compound	space group	theory	result
Cr-Mn compound Cr₄Mn₃	I4/mmm	r2SCAN	elastic constant C11 213 GPa; elastic constant C12 20.6 GPa; elastic constant C13 55.2 GPa; elastic constant C33 146 GPa; elastic constant C44 94.9 GPa; elastic constant C66 81.6 GPa
SrMg3SnN4	Cm	r2SCAN	elastic constant C46 -3.3 GPa
strontium lanthanum nitride (SrLaN₄)	C2	r2SCAN	elastic constant C44 62.5 GPa; elastic constant C55 48.3 GPa; elastic constant C66 47.2 GPa; elastic constant C15 -29.5 GPa; elastic constant C25 24.7 GPa; elastic constant C35 -4.0 GPa
BaBi2O5	Cmcm	r2SCAN	elastic constant C11 153 GPa; elastic constant C12 83.3 GPa; elastic constant C13 76.0 GPa; elastic constant C22 114 GPa; elastic constant C23 73.7 GPa; elastic constant C33 170 GPa
SrMg3Si3	Cmcm	r2SCAN	elastic constant C11 110 GPa; elastic constant C12 31.3 GPa; elastic constant C13 22.6 GPa; elastic constant C22 123 GPa; elastic constant C23 30.0 GPa; elastic constant C33 115 GPa
Nb-W compound Nb₄W₃	R-3m	r2SCAN	elastic constant C11 300 GPa; elastic constant C12 190 GPa; elastic constant C13 204 GPa; elastic constant C33 306 GPa; elastic constant C44 77.7 GPa; elastic constant C14 -25.6 GPa
SrAlB₃O₇	Cmme	r2SCAN	elastic constant C11 359 GPa; elastic constant C12 119 GPa; elastic constant C13 77.8 GPa; elastic constant C22 465 GPa; elastic constant C23 87.6 GPa; elastic constant C33 402 GPa
Ta-Mn-Zn compound TaMn₄Zn	F-43m	r2SCAN	elastic constant C11 225 GPa; elastic constant C12 73.2 GPa; elastic constant C44 98.6 GPa
NiMn3(PO4)4	Pm	r2SCAN+U	elastic constant C44 53.3 GPa; elastic constant C55 57.9 GPa; elastic constant C66 41.6 GPa; elastic constant C15 -0.4 GPa; elastic constant C25 -2.2 GPa; elastic constant C35 -6.3 GPa
YSbAs₂	Pm	r2SCAN+rVV10	elastic constant C11 117 GPa; elastic constant C12 54.4 GPa; elastic constant C13 10.8 GPa; elastic constant C22 135 GPa; elastic constant C23 14.1 GPa; elastic constant C33 142 GPa
Fe4OF6	C2/c	r2SCAN+U	elastic constant C44 39.9 GPa; elastic constant C55 35.3 GPa; elastic constant C66 35.6 GPa; elastic constant C15 -15.3 GPa; elastic constant C25 6.4 GPa; elastic constant C35 -11.2 GPa
Zr-In compound ZrIn₂	Cmmm	r2SCAN	elastic constant C11 148 GPa; elastic constant C12 57.3 GPa; elastic constant C13 67.9 GPa; elastic constant C22 144 GPa; elastic constant C23 62.9 GPa; elastic constant C33 143 GPa
erbium rhodium germanide (ErRhGe)	Pnma	r2SCAN	elastic constant C11 211 GPa; elastic constant C12 73.8 GPa; elastic constant C13 93.9 GPa; elastic constant C22 223 GPa; elastic constant C23 124 GPa; elastic constant C33 195 GPa
ordered InSe₀.₇₅S₀.₂₅	P6₃mc	r2SCAN+rVV10	elastic constant C11 72.9 GPa; elastic constant C12 25.2 GPa; elastic constant C13 12.9 GPa; elastic constant C33 34.0 GPa; elastic constant C44 9.6 GPa
L12 Pt3In	Pm-3m	r2SCAN	elastic constant C11 285 GPa; elastic constant C12 187 GPa; elastic constant C44 83.6 GPa
Co(O₂)F₂	P2/c	r2SCAN+U+rVV10	elastic constant C46 -1.5 GPa